Q: What does r2SCAN meta-GGA give for gallium niobate (GaNbO4) (P2/c, No. 13)?
A: The constant-volume heat capacity at 50 K is 10.8 J/(mol K), the constant-volume heat capacity at 100 K is 38.4 J/(mol K), the constant-volume heat capacity at 200 K is 85.2 J/(mol K), the constant-volume heat capacity at 298 K is 111.0 J/(mol K), the constant-volume heat capacity at 600 K is 137.4 J/(mol K) and the constant-volume heat capacity at 1000 K is 145.2 J/(mol K).

Task: estimate the r2SCAN meta-GGA result for La₂Pd₄AuP₃ (P-4m2, No. 115).
Answer: distance to the convex hull 133 meV per atom, atomisation energy per atom 4.72 eV atom⁻¹, density of states at the Fermi level 0.49 per eV per atom, bare electronic specific heat coefficient γ 11.5 mJ/(mol K²), density 8.83 g/cm^3 and energy of formation including the spin-orbit interaction -0.936 eV atom⁻¹

Q: What does r2SCAN meta-GGA give for Li₇TaO₆ (R3, No. 146)?
A: The vibrational entropy at 50 K is 7 J/(mol K), the vibrational entropy at 100 K is 34 J/(mol K), the vibrational entropy at 200 K is 118 J/(mol K), the vibrational entropy at 298 K is 203 J/(mol K), the vibrational entropy at 600 K is 406 J/(mol K) and the vibrational entropy at 1000 K is 574 J/(mol K).

Q: What does r2SCAN meta-GGA give for ScTaFe₂ (Fm-3m, No. 225)?
A: The distance to the convex hull is 133 meV per atom, the atomisation energy per atom is 5.32 eV atom⁻¹, the density of states at the Fermi level is 0.36 per eV per atom, the bare electronic specific heat coefficient γ is 3.44 mJ/(mol K²), the density is 9.71 g/cm^3 and the energy of formation including the spin-orbit interaction is 0.002 eV atom⁻¹.

Task: estimate the r2SCAN meta-GGA result for BaNiN (Pnma).
Answer: distance to the convex hull 0.0 meV per atom, atomisation energy per atom 4.42 eV atom⁻¹, density of states at the Fermi level 0.12 per eV per atom, bare electronic specific heat coefficient γ 0.81 mJ/(mol K²) and density 5.86 g/cm^3

Task: estimate the r2SCAN meta-GGA result for Zr₃S (Cmcm, No. 63).
Answer: distance to the convex hull 28 meV per atom, atomisation energy per atom 5.92 eV atom⁻¹, density of states at the Fermi level 0.50 per eV per atom, bare electronic specific heat coefficient γ 4.68 mJ/(mol K²) and density 6.49 g/cm^3

Task: estimate the PBEsol+DMFT result for dhcp iron monohydride (FeH) (P6₃/mmc, No. 194).
Answer: Sommerfeld parameter γ 20.80 mJ/(mol K²)

Q: What does r2SCAN meta-GGA give for Zr₄Ni (I4/mmm, No. 139)?
A: The distance to the convex hull is 64 meV per atom, the atomisation energy per atom is 5.60 eV atom⁻¹, the density of states at the Fermi level is 1.05 per eV per atom, the bare electronic specific heat coefficient γ is 12.40 mJ/(mol K²) and the density is 6.91 g/cm^3.

Q: What does r2SCAN meta-GGA give for Fe₂Ni (C2/m, No. 12)?
A: The distance to the convex hull is 47 meV per atom, the atomisation energy per atom is 4.69 eV atom⁻¹, the density of states at the Fermi level is 0.81 per eV per atom, the bare electronic specific heat coefficient γ is 5.70 mJ/(mol K²) and the density is 8.21 g/cm^3.

Task: estimate the r2SCAN meta-GGA result for Ba₂Pd₅As₃ (Ibam, No. 72).
Answer: distance to the convex hull 58 meV per atom, atomisation energy per atom 4.08 eV atom⁻¹, density of states at the Fermi level 0.62 per eV per atom, bare electronic specific heat coefficient γ 14.5 mJ/(mol K²) and density 8.08 g/cm^3

Q: What does r2SCAN meta-GGA give for Sc₃Cu₃Ge₂Si (P-62m, No. 189)?
A: The distance to the convex hull is 0.0 meV per atom, the atomisation energy per atom is 4.73 eV atom⁻¹, the density of states at the Fermi level is 0.15 per eV per atom, the bare electronic specific heat coefficient γ is 3.24 mJ/(mol K²) and the density is 5.81 g/cm^3.

Task: estimate the r2SCAN meta-GGA result for Pd₈AgGe₂ (Immm, No. 71).
Answer: distance to the convex hull 36 meV per atom, atomisation energy per atom 4.25 eV atom⁻¹, density of states at the Fermi level 0.39 per eV per atom, bare electronic specific heat coefficient γ 10.0 mJ/(mol K²) and density 10.87 g/cm^3

Task: estimate the PBEsol+DMFT result for CoTiNi₂N (P4/mmm, No. 123).
Answer: Sommerfeld parameter γ 17.055 mJ/(mol K²)

Q: What does PBEsol+DMFT give for CuCl₃ (C2/m, No. 12)?
A: The Sommerfeld parameter γ is 14.188 mJ/(mol K²).

Q: What does PBEsol+DMFT give for VRu5 (Cmmm)?
A: The Sommerfeld parameter γ is 19.188 mJ/(mol K²).

Q: What does DFT (PBEsol) give for rock-salt thallium chloride (TlCl)?
A: The directionally averaged linear coefficient of thermal expansion (CTE) at 300 K is 35.57 ×10⁻⁶ K⁻¹, the mode-averaged Grüneisen parameter at T = 300 K is 1.947, the Cp (300 K) is 52.34 J/(mol K) and the entropy S at T = 298.15 K is 111.84 J/(mol K).
Experimentally, TlCl (Pm-3m) has a linear thermal expansion coefficient of 53 10⁻⁶/K (293 to 333 K), a Grüneisen parameter of 2.46, a heat capacity of 50 J/(mol K) (291 K) and a standard entropy of 113 J/(mol K) (298 K).

Task: estimate the r2SCAN meta-GGA result for Y6FeSn2 (P-62m).
Answer: distance to the convex hull 42 meV per atom, atomisation energy per atom 4.46 eV atom⁻¹, density of states at the Fermi level 0.32 per eV per atom, bare electronic specific heat coefficient γ 6.75 mJ/(mol K²), density 5.45 g/cm^3 and energy of formation including the spin-orbit interaction -0.475 eV atom⁻¹

Q: What does PBEsol+DMFT give for Ti₁₂Cu₃Ni (I4/mmm, No. 139)?
A: The Sommerfeld parameter γ is 36.24 mJ/(mol K²).

Task: estimate the r2SCAN meta-GGA result for NdAuAs₂ (Pnma, No. 62) (remark: 4f levels left out).
Answer: distance to the convex hull 42 meV per atom, density of states at the Fermi level 0.11 per eV per atom, bare electronic specific heat coefficient γ 1.08 mJ/(mol K²), density 9.29 g/cm^3 and energy of formation including the spin-orbit interaction -0.866 eV atom⁻¹

Q: What does r2SCAN, harmonic, at constant volume give for Sc₁₅VRu₈OsPt₇ (Cm, No. 8) (element: V)?
A: The harmonic vibrational heat capacity at 298 K calculated with r2SCAN is 742 J/(mol K).

Q: What does r2SCAN meta-GGA give for CoIrSe₆ (P-1, No. 2)?
A: The distance to the convex hull is 82 meV per atom, the atomisation energy per atom is 3.58 eV atom⁻¹, the density of states at the Fermi level is 0.07 per eV per atom, the bare electronic specific heat coefficient γ is 1.28 mJ/(mol K²), the density is 7.62 g/cm^3 and the energy of formation including the spin-orbit interaction is -0.205 eV atom⁻¹.

Task: estimate the r2SCAN meta-GGA result for Ho4Ni10Ga21 (C2/m).
Answer: distance to the convex hull 6 meV per atom, density of states at the Fermi level 0.28 per eV per atom, bare electronic specific heat coefficient γ 23.1 mJ/(mol K²) and density 8.59 g/cm^3

Q: What does r2SCAN meta-GGA give for Pb-substituted AuZn₃ (5 of 24 Zn sites) (remark: it fails the test of stability)?
A: The relative volume of formation is 4.76 %, the formation enthalpy is -0.0897 eV/atom and the energy with respect to the most stable combination of other phases is 0.068 eV/atom.

Q: What does r2SCAN meta-GGA give for GeHf₃O₈ (P2/m, No. 10)?
A: The lowest Γ-point phonon frequency excluding acoustic modes (imaginary reported as negative) is 89.26 1/cm, the Cp (300 K) is 226.0 J/(mol K) and the entropy S at T = 298.15 K is 230.8 J/(mol K).

Task: estimate the r2SCAN meta-GGA result for La₃Al₅S₁₂ (Ia-3d, No. 230).
Answer: constant-volume heat capacity at 50 K 86 J/(mol K), constant-volume heat capacity at 100 K 230 J/(mol K), constant-volume heat capacity at 200 K 384 J/(mol K), constant-volume heat capacity at 298 K 440 J/(mol K), constant-volume heat capacity at 600 K 482 J/(mol K) and constant-volume heat capacity at 1000 K 492 J/(mol K)

Q: What does PBEsol+DMFT give for Fe₇Co (Fm-3m, No. 225) (remark: doubtful: the result may owe much to the strain of another method's geometry)?
A: The Sommerfeld parameter γ is 63.056 mJ/(mol K²).

Task: estimate the PBEsol+DMFT result for VS (Pnma) (+1% biaxial strain in the (001) plane).
Answer: Sommerfeld parameter γ 7.100 mJ/(mol K²)

Task: estimate the PBEsol+DMFT result for Pt₅NiCu₆ (Immm, No. 71).
Answer: Sommerfeld parameter γ 35.59 mJ/(mol K²)

Q: What does PBEsol+DMFT give for TiMoAl₄ (Imma, No. 74)?
A: The Sommerfeld parameter γ is 9.966 mJ/(mol K²).

Task: estimate the r2SCAN meta-GGA result for La3Cu4Ge4 (Immm).
Answer: distance to the convex hull 49 meV per atom, atomisation energy per atom 4.53 eV atom⁻¹, density of states at the Fermi level 0.27 per eV per atom, bare electronic specific heat coefficient γ 7.0 mJ/(mol K²) and density 7.32 g/cm^3

Q: What does r2SCAN+rVV10 give for Ca₈NiCu₂ (C2/m, No. 12)?
A: The distance to the convex hull is 94 meV per atom, the atomisation energy per atom is 2.76 eV atom⁻¹, the density of states at the Fermi level is 0.74 per eV per atom, the bare electronic specific heat coefficient γ is 19.1 mJ/(mol K²) and the density is 2.30 g/cm^3.

Q: What does PBEsol+DMFT give for Ir₃Rh (P4/mmm, No. 123)?
A: The Sommerfeld parameter γ is 9.744 mJ/(mol K²).